Computed values

## ZnSiAsP [I2_12_12_1, #24]
DFT-r2SCAN results
calculated density: 4.11 g/cm3
ΔE vs. competing phases: 8 meV atom⁻¹
cohesive energy: 3.43 eV atom⁻¹

## Ga2Au2ZrGd [P-6m2, #187]
DFT-r2SCAN results
average atomic basin volume of gadolinium from Bader analysis: 18.1 Å³
average atomic basin volume of zirconium from Bader analysis: 14.7 Å³
average atomic basin volume of gold from Bader analysis: 25.3 Å³
average atomic basin volume of gallium from Bader analysis: 17.8 Å³

## ZnPt2Co [P4mm, #99], using the CoNi2Zn cell parameters
DFT-PBEsol results
magnetization M: 0.37 Bohr magnetons per atom

## IrRu2V [Ama2, #40]
DFT-r2SCAN results
shortest V–Ru distance: 2.62 angstrom
shortest V–Ir distance: 2.64 angstrom

## BaNiPtIn2 [P4/nmm]
DFT-r2SCAN results
Ba 5d PDOS at EF (states/eV/Ba atom): 0.45
Ni 3d PDOS at EF (states/eV/Ni atom): 0.68
Pt 5d PDOS at EF (states/eV/Pt atom): 0.27
In 5s PDOS at EF (states/eV/In atom): 0.086
In 5p PDOS at EF (states/eV/In atom): 0.54

## SnIn2MnO6 [R3, #146], T = 300 K
r2SCAN+U results
κL: 9.6 W/(m·K)
lattice contribution to thermal conductivity in the isotopically pure limit: 9.6 W/(m·K)
phonon thermal conductivity for a grain size of 100 nm: 5.2 W/(m·K)
lattice thermal diffusivity (D_lat): 3.6 mm²/s
heat capacity at constant volume (Cv): 2.65 MJ/(m³ K)
heat-capacity-weighted anharmonic linewidth-to-frequency ratio in percent: 1.8

## cubic titanium nitride (100)/hexagonal magnesium diboride (10-11) junction
r2SCAN+rVV10 results
work of separation: 1.72 J/m2
d_min (film–substrate): 1.56 angstrom
contact potential difference: -0.731 eV

## CuIrZr4 [P4/mmm, #123]
HISS results
calculated bandgap energy: 0.00 eV